monoclinic As1 Na2 Nb1 O6 in C2/c, no. 15 by r2SCAN+SOC => r2SCAN gap with SOC 3.83 eV